We ran DFT (r2SCAN) on RuRh intermetallic (space group P-6m2, #187) and found that its lowest zone-centre optic mode frequency (negative when imaginary) is 173.2 cm⁻¹, its orientation-averaged linear thermal expansion coefficient α_L(300 K) is 7.117 ppm/°C, its in-plane (⊥ c) coefficient of linear thermal expansion at room temperature is 6.806 ppm/°C, its c-axis coefficient of thermal expansion (CTE) at room temperature is 7.739 ppm/°C, its average Grüneisen parameter at room temperature is 2.286 and its heat capacity C_p at room temperature is 48.76 J/(mol K). We ran DFT (r2SCAN) on Ca2Rh2Zn15 intermetallic (space group R-3m, #166) and found that its energy above the convex hull is 41 meV per atom, its cohesive energy per atom is 2.23 eV/atom, its DOS at the Fermi level is 0.39 per eV per atom, its band-structure Sommerfeld coefficient γ_band is 17.3 mJ/(mol K²) and its theoretical density is 7.09 g/cm3. When the cesium gold hydride Cs2AuH5 (space group I4mm, #107) is calculated with DFT (r2SCAN), the entropy of lattice vibrations at 50 K is 58.4 J/(mol K), the entropy of lattice vibrations at 100 K is 107.2 J/(mol K), the entropy of lattice vibrations at 200 K is 166.4 J/(mol K), the entropy of lattice vibrations at 298 K is 209.6 J/(mol K), the entropy of lattice vibrations at 600 K is 305.6 J/(mol K) and the entropy of lattice vibrations at 1000 K is 391.2 J/(mol K). When the (100) surface of RhCo5Ni2 (space group Pmmn) (4.0 Å film) is calculated with PBEsol+DMFT, the Sommerfeld coefficient γ is 183.92 mJ/(mol K²). We ran DFT (r2SCAN) on O17Pa3Rb4Si4 (space group C2/m, #12) and found that its energy above the convex hull is 0.0 meV per atom, its cohesive energy per atom is 6.35 eV/atom, its DOS at the Fermi level is 0.38 per eV per atom, its band-structure Sommerfeld coefficient γ_band is 25.2 mJ/(mol K²), its theoretical density is 4.76 g/cm3 and its energy of formation including the spin-orbit interaction is -3.181 eV/atom. We ran r2SCAN+U on the scandium chromium oxide ScCrO4 (space group Fddd, #70) and found that its energy above the convex hull is 60 meV per atom, its DOS at the Fermi level is 0.08 per eV per atom, its band-structure Sommerfeld coefficient γ_band is 1.14 mJ/(mol K²) and its theoretical density is 3.85 g/cm3. When Zn2NiSeO6 (space group C2/c) is calculated with r2SCAN+U, the entropy of lattice vibrations at 50 K is 9 J/(mol K), the entropy of lattice vibrations at 100 K is 40 J/(mol K), the entropy of lattice vibrations at 200 K is 113 J/(mol K), the entropy of lattice vibrations at 298 K is 178 J/(mol K), the entropy of lattice vibrations at 600 K is 325 J/(mol K) and the entropy of lattice vibrations at 1000 K is 446 J/(mol K). When the yttrium iron cobalt boride Y4Fe3CoB4 (space group Pmm2, #25) is calculated with PBEsol+DMFT at 600 K with a fixed double counting, the DMFT magnetic-ion character of the band-edge states (lesser of the two edge values, 0 if there is no gap or a broad band defines it) is 0.00 % and the electronic heat capacity coefficient by DMFT is 42 mJ/(mol K²). We ran DFT (r2SCAN) on the samarium nickel boride SmNi2B2 (space group C2/c, #15) and found that its energy above the convex hull is 0.0 meV per atom, its DOS at the Fermi level is 0.44 per eV per atom, its band-structure Sommerfeld coefficient γ_band is 5.20 mJ/(mol K²) and its theoretical density is 7.76 g/cm3. We ran a learned potential, quasi-harmonic to first order, at constant pressure, on a structure that the potential relaxed and DFT didn't on the cesium calcium fluoride CsCaF3 (space group Pm-3m, #221) and found that its MLIP-predicted specific heat at constant pressure at room temperature is 115.5 J/(mol K). When NbZn intermetallic (space group P4/mmm, #123) is calculated with DFT (r2SCAN), the energy above the convex hull is 67 meV per atom, the cohesive energy per atom is 4.07 eV/atom, the DOS at the Fermi level is 0.43 per eV per atom, the band-structure Sommerfeld coefficient γ_band is 2.04 mJ/(mol K²) and the theoretical density is 8.28 g/cm3. When Na5InS4 (space group P21/m) is calculated with DFT (r2SCAN), the C_V,m at 50 K is 70 J/(mol K), the C_V,m at 100 K is 154 J/(mol K), the C_V,m at 200 K is 216 J/(mol K), the C_V,m at 298 K is 233 J/(mol K), the C_V,m at 600 K is 245 J/(mol K) and the C_V,m at 1000 K is 248 J/(mol K). When Au3CoNi2O6 (space group C2/m) is calculated with PBEsol+DMFT (remark: not the ground state), the Sommerfeld coefficient γ is 54.05 mJ/(mol K²). We ran PBEsol+DMFT on the tantalum niobium nitride TaNbN (space group P-3m1, #164) and found that its Sommerfeld coefficient γ is 2.901 mJ/(mol K²). When Mg16GaAl12 (space group R3m) is calculated with DFT (r2SCAN), the energy above the convex hull is 20 meV per atom, the cohesive energy per atom is 2.54 eV/atom, the DOS at the Fermi level is 0.35 per eV per atom, the band-structure Sommerfeld coefficient γ_band is 23.8 mJ/(mol K²) and the theoretical density is 2.29 g/cm3. We ran DFT (r2SCAN) on the strontium rhodium silver antimonide Sr2Rh4AgSb3 (space group P-4m2, #115) and found that its energy above the convex hull is 7 meV per atom, its cohesive energy per atom is 4.24 eV/atom, its DOS at the Fermi level is 0.64 per eV per atom, its band-structure Sommerfeld coefficient γ_band is 15.1 mJ/(mol K²), its theoretical density is 8.17 g/cm3 and its energy of formation including the spin-orbit interaction is -0.655 eV/atom. When SrMgPt intermetallic (space group Pnma, #62) is calculated with DFT (r2SCAN), the energy above the convex hull is 0.0 meV per atom, the cohesive energy per atom is 3.86 eV/atom, the DOS at the Fermi level is 0.31 per eV per atom, the band-structure Sommerfeld coefficient γ_band is 2.22 mJ/(mol K²), the theoretical density is 7.07 g/cm3 and the energy of formation including the spin-orbit interaction is -0.758 eV/atom. When L10 PtV (+3% biaxial strain parallel to (100)) is calculated with PBEsol+DMFT, the Sommerfeld coefficient γ is 5.100 mJ/(mol K²). When VTa2NbC4 (space group R3m) is calculated with PBEsol+DMFT, the Sommerfeld coefficient γ is 8.920 mJ/(mol K²). When SrPt2Sn2 intermetallic (space group C2/m, #12) is calculated with DFT (r2SCAN), the energy above the convex hull is 62 meV per atom, the cohesive energy per atom is 4.74 eV/atom, the DOS at the Fermi level is 0.33 per eV per atom, the band-structure Sommerfeld coefficient γ_band is 3.85 mJ/(mol K²), the theoretical density is 9.89 g/cm3 and the energy of formation including the spin-orbit interaction is -0.769 eV/atom. We ran DFT (r2SCAN) on the yttrium magnesium carbide Y3MgC (space group Pm-3m, #221) and found that its energy above the convex hull is 0.0 meV per atom, its cohesive energy per atom is 4.64 eV/atom, its DOS at the Fermi level is 0.41 per eV per atom, its band-structure Sommerfeld coefficient γ_band is 4.80 mJ/(mol K²) and its theoretical density is 4.05 g/cm3. We ran DFT (r2SCAN) on Ti9In3C2 (space group P-3m1) and found that its energy above the convex hull is 19 meV per atom, its cohesive energy per atom is 5.11 eV/atom, its DOS at the Fermi level is 0.69 per eV per atom, its band-structure Sommerfeld coefficient γ_band is 22.8 mJ/(mol K²) and its theoretical density is 5.89 g/cm3. When Cu3GaTe4 (space group Pmn21) is calculated with r2SCAN+rVV10, harmonic, at constant volume, the constant-volume heat capacity at 298 K (r2SCAN, harmonic approximation) is 192.0 J/(mol K). We ran PBEsol+DMFT on a thin (100)-oriented layer of chromium phosphide CrP (ca. 9 Å thick, outermost chromium exchanged for molybdenum) and found that its Sommerfeld coefficient γ is 6.018 mJ/(mol K²).